Calculated properties

With r²SCAN+rVV10, we obtain for As$_{26}$Ge$_{21}$Te$_{48}$S$_5$ glass (remark: a learned potential made the glass) a ρ of 5.097 g/cc, an E of 20.735 GPa, a mean coordination of 2.713, a bond length averaged over all bonds of 2.590 Å and a formation energy relative to the pure elements of 0.053 eV per atom. Calculations on ScHf2Zr in Imm2 with r2SCAN yield a stiffness matrix element C$_{11}$ of 174 GPa, a stiffness matrix element C$_{12}$ of 55.3 GPa, a stiffness matrix element C$_{13}$ of 49.7 GPa, a stiffness matrix element C$_{22}$ of 170 GPa, a stiffness matrix element C$_{23}$ of 52.3 GPa and a stiffness matrix element C$_{33}$ of 174 GPa. Calculations on Al$_2$HgSe$_2$(0001) in R$\bar{3}$m with r²SCAN+rVV10 (remark: from the mean of two faces 0.3 eV apart) yield a surface semilocal EA of 4.25 eV and a surface ionisation energy I at the semilocal level of 5.70 eV. Calculations on n-type carriers in BiMgSr$_2$P in Cmc2$_1$ with r²SCAN + SOC (remark: The undoped crystal's own electrons and holes change the coefficient by 10 μV/K or more up to 10¹⁸ per cm³ at 900 K, and the second set's often at heavier doping and lower temperature too. Those values hang on the gap, and on giving electrons and holes the same relaxation time. r2SCAN usually makes a gap too narrow. HSE06 gives these bands a gap of 0.95 eV) yield a highest power factor normalised by the relaxation time at 300 K of 3.7 ×10¹⁰ W/(m K² s), a highest power factor normalised by the relaxation time at 600 K of 12 ×10¹⁰ W/(m K² s) and a highest power factor normalised by the relaxation time at 900 K of 22 ×10¹⁰ W/(m K² s). With r²SCAN+rVV10, we obtain for BaSrAu in P3m1 a V$_{zz}$(Ba) of -1.31 ×10²¹ V/m², a (V$_{xx}$ − V$_{yy}$)/V$_{zz}$ at the Ba site of 0.00, a magnitude of C$_Q$(Ba) of 7.48 MHz, a highest Ba NQR frequency of 3.74 MHz, a V$_{zz}$(Sr) of 0.89 ×10²¹ V/m² and a (V$_{xx}$ − V$_{yy}$)/V$_{zz}$ at the Sr site of 0.00. With r²SCAN+rVV10 shifted to the HSE06 gap, we obtain for C12H7CuF5N in P-1 a refractive index at 589 nm in a direction 28° from the b axis of 1.57, a n(589 nm) at 34° from the a axis of 1.87 and a 589 nm refractive index for polarization 15° off the c-axis of 1.98. Calculations on CaCs$_2$Br$_4$ in I4/mmm with r²SCAN+rVV10 yield an atomic volume of 40.3 Å³/atom. Calculations on GaZnScO$_4$ in Imma with r2SCAN yield a lattice constant a of 5.967 Å, a unit-cell edge length b of 6.118 Å, a cell length c of 8.510 Å, a mass density of 5.218 g/cc and a ⟨d$_{NN}$⟩ of 2.002 Å.